Computed values

PET-MAD-S 1.6 (machine-learned potential) predicts that HfZr3Nb2N6 (P-6m2) has a conventional cell volume (12 atoms) of 137.4 Å³ and a volume per atom of 11.45 Å³. rVV10 predicts that C18H14O2Te2 (P-1) has a conventional cell volume of 415.1 Å³ and a number of atoms in the cell of 36. GFN1-xTB (tight binding) gives SiC (P3m1) a conventional cell volume (6 atoms) of 70.97 Å³ and a volume per atom of 11.83 Å³. r2SCAN+rVV10 predicts that Mg5Te4Se (P3m1) has a conventional cell volume of 637.2 Å³ and a number of atoms in the cell of 20. MACE-MPA-0 (machine-learned potential) predicts that Pb2SSe (R-3m) has a conventional cell volume (hexagonal axes) of 344.6 Å³ and a number of atoms in the cell of 12. DFT-PBEsol gives MgCd4Se2Te3 (Cm) a conventional cell volume of 627.4 Å³ and a number of atoms in the cell of 20. DFT-PBEsol gives LuScAl2O6 (R3) a conventional cell volume (hexagonal axes) of 298.1 Å³ and a number of formula units Z of 3. DFT (r2SCAN) gives NbPt2 (I4/mmm) a conventional cell volume (6 atoms) of 97.48 Å³. DFT (r2SCAN) gives CrHf3N3 (P4/mmm) a conventional cell volume (7 atoms) of 83.93 Å³ and a volume per atom of 11.99 Å³. DFT-PBEsol gives NbV5IrAu (Pmm2) a conventional cell volume (8 atoms) of 113.3 Å³ and a volume per atom of 14.16 Å³. PET-OMat-S+D3(BJ) (machine-learned potential) gives NaCd2InSe2S2 (Fmm2) a conventional cell volume of 877.2 Å³ and a number of atoms in the cell of 32. PET-OMat-S+D3(BJ) (machine-learned potential) gives InGaTe3 (Cc) a conventional cell volume (Z = 4) of 660.5 Å³. PET-MAD-S 1.6 (machine-learned potential) gives CaTl2Bi2 (I4/mmm) a conventional cell volume (Z = 2) of 336.3 Å³. MS-PBEl gives LaYGeN2O2 (P3m1) a conventional cell volume (7 atoms) of 120.5 Å³. DFT (r2SCAN) predicts that Ti4MoC5 (P63/mmc) has a conventional cell volume of 202.2 Å³, a number of atoms in the cell of 20 and a volume per atom of 10.11 Å³. hybrid DFT (HSE06) gives Co6NiTa2Ti2 (P3m1) a conventional cell volume (Z = 1) of 138.1 Å³. DFT-PBEsol gives Ti3C2Ge (P63/mmc) a conventional cell volume of 144.1 Å³ and a number of formula units Z of 2. DFT (r2SCAN) gives KLiCdSe2 (C2/m) a conventional cell volume (20 atoms) of 561.4 Å³. DFT-PBEsol predicts that Zr2GeSiO8 (Pmmm) has a conventional cell volume of 130.8 Å³ and a number of formula units Z of 1. CHGNet 0.3.0 (machine-learned potential) gives SmRuGe (P4/nmm) a conventional cell volume (6 atoms) of 124.4 Å³. DFT-PBE gives MnPtBi (F-43m) a conventional cell volume of 263.5 Å³ and a number of atoms in the cell of 12. DFT (r2SCAN) predicts that MgCu2SiTe3Se (Cm) has a conventional cell volume (16 atoms) of 419.7 Å³. r2SCAN+rVV10 gives Eu3Ge5 (P-62m) a conventional cell volume (8 atoms) of 191.4 Å³ and a volume per atom of 23.93 Å³. PBE+D3(BJ) gives MoWP2Br2 (P-6m2) a conventional cell volume of 107.7 Å³, a number of formula units Z of 1 and a volume per atom of 17.95 Å³. DFT (r2SCAN) gives NaBaCoH6 (F-43m) a conventional cell volume (Z = 4) of 434.5 Å³ and a volume per atom of 12.07 Å³. r2SCAN+rVV10 gives (H3O)2LiAl3F12 (R-3m) a conventional cell volume (hexagonal axes) of 702.7 Å³ and a number of atoms in the cell of 72. DFT (r2SCAN) gives Rb2KAlH6 (Fm-3m) a conventional cell volume (Z = 4) of 640.0 Å³. r2SCAN+D3(BJ) gives CaZn2TeO6 (R3) a conventional cell volume (hexagonal axes, 30 atoms) of 350.3 Å³. PET-OMat-S (machine-learned potential) gives Al6BAs7 (R3m) a conventional cell volume (hexagonal axes, 42 atoms) of 933.9 Å³. MACE-MPA-0+D3(BJ) (machine-learned potential) predicts that HfSiC2 (P3m1) has a conventional cell volume (Z = 2) of 104.0 Å³ and a volume per atom of 13.01 Å³. MACE-MPA-0 (machine-learned potential) predicts that MgSc2O4 (Cmcm) has a conventional cell volume of 313.3 Å³, a number of formula units Z of 4 and a volume per atom of 11.19 Å³. DFT (r2SCAN) gives Nb4Se3S (P-6m2) a conventional cell volume (8 atoms) of 139.5 Å³ and a volume per atom of 17.44 Å³.